Simulation summary

DFT-r2SCAN run on half-Heusler ZrIrSb, at T = 600 K finished: lattice thermal conductivity = 9.2 W/(m K), isotopically pure lattice thermal conductivity = 9.4 W/(m K), lattice thermal conductivity in 100 nm grains = 6.5 W/(m K), lattice thermal diffusivity = 4.8 mm²/s, isochoric heat capacity = 1.93 MJ/(m³ K), heat capacity weighted anharmonic linewidth percent of frequency = 0.69
r²SCAN+U run on LaNiTeO6 in C2, at 300 K finished: lattice thermal conductivity (a) = 6.3 W/(m K), lattice thermal conductivity (b) = 6.2 W/(m K), lattice thermal conductivity (c) = 6.1 W/(m K)
DFT-r2SCAN run on MgB₂O₄ in C2/c, at T = 300 K finished: lattice thermal conductivity (a) = 16 W/(m K), lattice thermal conductivity (b) = 20 W/(m K), lattice thermal conductivity (c) = 30 W/(m K)
r²SCAN+U run on calcite-type VBO3 in R-3c, at 600 K finished: lattice thermal conductivity = 14 W/(m K), isotopically pure lattice thermal conductivity = 15 W/(m K), lattice thermal conductivity in 100 nm grains = 11 W/(m K), lattice thermal diffusivity = 3.7 mm²/s, isochoric heat capacity = 3.87 MJ/(m³ K), heat capacity weighted anharmonic linewidth percent of frequency = 1.4
r²SCAN+rVV10 run on Ba₂OTe in Cmcm, at T = 300 K finished: lattice thermal conductivity = 1.5 W/(m K), isotopically pure lattice thermal conductivity = 1.5 W/(m K), lattice thermal conductivity in 100 nm grains = 1.2 W/(m K), lattice thermal diffusivity = 1.2 mm²/s, isochoric heat capacity = 1.19 MJ/(m³ K), heat capacity weighted anharmonic linewidth percent of frequency = 3.6
DFT-r2SCAN run on AgMg₂InS₄ in I4̄2m, at T = 300 K finished: lattice thermal conductivity = 3.1 W/(m K), isotopically pure lattice thermal conductivity = 3.2 W/(m K), lattice thermal conductivity in 100 nm grains = 2.0 W/(m K), lattice thermal diffusivity = 2.0 mm²/s, isochoric heat capacity = 1.58 MJ/(m³ K), heat capacity weighted anharmonic linewidth percent of frequency = 2.1
r²SCAN+U run on CaVO₂ in R3̄m, at T = 300 K finished: lattice thermal conductivity = 31 W/(m K), isotopically pure lattice thermal conductivity = 32 W/(m K), lattice thermal conductivity in 100 nm grains = 18 W/(m K), lattice thermal diffusivity = 11 mm²/s, isochoric heat capacity = 2.87 MJ/(m³ K), heat capacity weighted anharmonic linewidth percent of frequency = 0.69
DFT-r2SCAN run on LaCuZnP₂ in P3m1, at T = 300 K finished: lattice thermal conductivity = 5.6 W/(m K), isotopically pure lattice thermal conductivity = 5.7 W/(m K), lattice thermal conductivity in 100 nm grains = 3.9 W/(m K), lattice thermal diffusivity = 2.8 mm²/s, isochoric heat capacity = 1.99 MJ/(m³ K), heat capacity weighted anharmonic linewidth percent of frequency = 1.7
r²SCAN+U run on Sr2Mn2O5 in Pbam, at 600 K finished: lattice thermal conductivity (a) = 2.4 W/(m K), lattice thermal conductivity (b) = 2.3 W/(m K), lattice thermal conductivity (c) = 3.4 W/(m K)
r²SCAN+U run on Mg₂Ta₂VO₈ in C2/c, at T = 600 K finished: lattice thermal conductivity (a) = 2.6 W/(m K), lattice thermal conductivity (b) = 3.0 W/(m K), lattice thermal conductivity (c) = 3.6 W/(m K)
DFT-r2SCAN run on Ga₂GeSe in I4̄2d, at T = 300 K finished: lattice thermal conductivity = 9.8 W/(m K), isotopically pure lattice thermal conductivity = 10 W/(m K), lattice thermal conductivity in 100 nm grains = 5.1 W/(m K), lattice thermal diffusivity = 6.0 mm²/s, isochoric heat capacity = 1.64 MJ/(m³ K), heat capacity weighted anharmonic linewidth percent of frequency = 1.2
DFT-r2SCAN run on InAl₃N₄ in Cm, at T = 600 K finished: lattice thermal conductivity (a) = 28 W/(m K), lattice thermal conductivity (b) = 44 W/(m K), lattice thermal conductivity (c) = 30 W/(m K)
r²SCAN+U run on alpha-NiMoO₄ in C2/m, at T = 600 K finished: lattice thermal conductivity = 2.7 W/(m K), isotopically pure lattice thermal conductivity = 2.7 W/(m K), lattice thermal conductivity in 100 nm grains = 2.2 W/(m K), lattice thermal diffusivity = 0.88 mm²/s, isochoric heat capacity = 3.06 MJ/(m³ K), heat capacity weighted anharmonic linewidth percent of frequency = 4.6
r²SCAN+rVV10 run on NiPdS4 in C2/c, at 300 K finished: lattice thermal conductivity = 6.1 W/(m K), isotopically pure lattice thermal conductivity = 6.1 W/(m K), lattice thermal conductivity in 100 nm grains = 4.0 W/(m K), lattice thermal diffusivity = 3.1 mm²/s, isochoric heat capacity = 1.97 MJ/(m³ K), heat capacity weighted anharmonic linewidth percent of frequency = 2.0
DFT-r2SCAN run on BaLu₂O₄ in Cmcm, at T = 300 K finished: lattice thermal conductivity (a) = 10 W/(m K), lattice thermal conductivity (b) = 6.3 W/(m K), lattice thermal conductivity (c) = 6.1 W/(m K)
DFT-r2SCAN run on monazite-type BiPO₄ in P2₁/c, at T = 300 K finished: lattice thermal conductivity = 1.5 W/(m K), isotopically pure lattice thermal conductivity = 1.5 W/(m K), lattice thermal conductivity in 100 nm grains = 1.3 W/(m K), lattice thermal diffusivity = 0.63 mm²/s, isochoric heat capacity = 2.31 MJ/(m³ K), heat capacity weighted anharmonic linewidth percent of frequency = 4.3
r²SCAN+rVV10 run on MgZnSe₂ in I4̄2d, at T = 300 K finished: lattice thermal conductivity (a) = 13 W/(m K), lattice thermal conductivity (b) = 13 W/(m K), lattice thermal conductivity (c) = 13 W/(m K)
DFT-r2SCAN run on Bi(SeO₃)Cl in Pnma, at T = 300 K finished: lattice thermal conductivity = 1.0 W/(m K), isotopically pure lattice thermal conductivity = 1.0 W/(m K), lattice thermal conductivity in 100 nm grains = 0.93 W/(m K), lattice thermal diffusivity = 0.56 mm²/s, isochoric heat capacity = 1.84 MJ/(m³ K), heat capacity weighted anharmonic linewidth percent of frequency = 6.2
DFT-r2SCAN run on KLiSe in P4/nmm, at T = 300 K finished: lattice thermal conductivity = 3.8 W/(m K), isotopically pure lattice thermal conductivity = 4.0 W/(m K), lattice thermal conductivity in 100 nm grains = 3.1 W/(m K), lattice thermal diffusivity = 2.4 mm²/s, isochoric heat capacity = 1.58 MJ/(m³ K), heat capacity weighted anharmonic linewidth percent of frequency = 1.9
DFT-r2SCAN run on Ca₂GaAlO₅ in Ima2, at T = 600 K finished: lattice thermal conductivity = 3.2 W/(m K), isotopically pure lattice thermal conductivity = 3.2 W/(m K), lattice thermal conductivity in 100 nm grains = 2.7 W/(m K), lattice thermal diffusivity = 0.95 mm²/s, isochoric heat capacity = 3.32 MJ/(m³ K), heat capacity weighted anharmonic linewidth percent of frequency = 6.6
DFT-r2SCAN run on Rb₆Si₂O₇ in P2₁/c, at T = 300 K finished: lattice thermal conductivity = 0.71 W/(m K), isotopically pure lattice thermal conductivity = 0.71 W/(m K), lattice thermal conductivity in 100 nm grains = 0.64 W/(m K), lattice thermal diffusivity = 0.41 mm²/s, isochoric heat capacity = 1.74 MJ/(m³ K)
DFT-r2SCAN run on SrSi₂B₂O₈ in Pnma, at T = 600 K finished: lattice thermal conductivity (a) = 3.0 W/(m K), lattice thermal conductivity (b) = 3.6 W/(m K), lattice thermal conductivity (c) = 3.1 W/(m K)
r²SCAN+U run on Mg₅Ni₃O₈ in R3̄m, at T = 600 K finished: lattice thermal conductivity (a) = 11 W/(m K), lattice thermal conductivity (b) = 11 W/(m K), lattice thermal conductivity (c) = 10 W/(m K)
DFT-r2SCAN run on BaZrGe2O7 in C2, at 600 K finished: lattice thermal conductivity = 2.1 W/(m K), isotopically pure lattice thermal conductivity = 2.1 W/(m K), lattice thermal conductivity in 100 nm grains = 1.9 W/(m K), lattice thermal diffusivity = 0.81 mm²/s, isochoric heat capacity = 2.62 MJ/(m³ K), heat capacity weighted anharmonic linewidth percent of frequency = 4.3